Simulation summary

At the r²SCAN+rVV10 with HSE06 band edges level, NbRuSb (110)/La2Hf2O7 (110) shows a band offset VBM(film) − VBM(substrate) of 3.33 eV and a band offset CBM(film) − CBM(substrate) of -1.58 eV.

According to r²SCAN+SOC, monoclinic Cd2BaCs2Se4 (C2/m) (remark: doubtful: it includes the strain energy of another functional's geometry) has an E_f of -1.4 eV atom⁻¹.

According to DFT-r2SCAN, tetragonal InZn3Au4Y2 (P-4m2) has a σ_abs/V for a small spherical nanoparticle in water at λ = 400–700 nm of 28 μm²/μm³ and a σ_abs/V for a small spherical nanoparticle in water at λ = 700–1350 nm of 3.4 μm²/μm³.

According to DFT-r2SCAN, orthorhombic RuNi5Sc6 (Cmmm) has a bare plasma frequency ω_pl of 4.94 eV, a root mean square (RMS) electron velocity on the Fermi surface of 4.85 ×10⁵ m/s, a ρλ of 10.3 ×10⁻¹⁶ Ω m², a minimum unscreened plasma frequency of 4.44 eV, a largest principal plasma frequency of 5.28 eV and a product of resistivity and electron mean free path along the most favourable axis of 9.10 ×10⁻¹⁶ Ω m².

According to r²SCAN+U, monoclinic FeLi5Si2O8 (C2) has a distance to the convex hull of 24 meV/atom and a density of 2.73 g/cm³.

According to DFT-HSE06, the (001) surface plane of orthorhombic RhScMgO4 (Imma) (a half layer of Mg termination above Sc2O4, from the bulk band edges) has a conduction band minimum below the vacuum level of 2.1 eV.

At the DFT-r2SCAN level, tetragonal FeMnGdSi2 (I-4m2) shows an E_f of -0.6 eV atom⁻¹.

According to DFT-r2SCAN, monoclinic Sr2CuSe2O6Cl2 (P2_1/c) has an elastic constant C46 of 2.3 GPa.

According to DFT-r2SCAN, Sm3(BO3)S3 (P-1) (at 300 K) has an a-axis lattice thermal conductivity of 3.7 W/(m·K), a b-direction phonon thermal conductivity k_ph of 2.8 W/(m·K) and a c-axis lattice thermal conductivity of 3.2 W/(m·K).

According to DFT-r2SCAN, triclinic Ga2InMg4 (P1) has an E_f of -0.1 eV atom⁻¹.

At the DFT-r2SCAN level, trigonal LiRbSeF6 (P312) shows an abs(C_Q) for Li of 0.011 MHz, a highest Li NQR frequency of 0.005 MHz, a V_zz(Se) of 0.093 ×10²¹ V/m², a quadrupole asymmetry parameter for selenium of 0.00, a V_zz(F) of 12.6 ×10²¹ V/m² and a quadrupole asymmetry parameter for fluorine of 0.07.

At the r²SCAN+rVV10 shifted to the HSE06 gap level, C30H24CoN4O14 (P-1) shows a calculated onset–gap separation (E_onset − E_gap) of 0.23 eV, a threshold energy for direct absorption of 10 per micrometer of 3.26 eV, an α at 589 nm (direct transitions only) of 0.00 per μm and a photovoltaic efficiency limit of a 0.5 μm film from direct optical transitions of 5.8 %.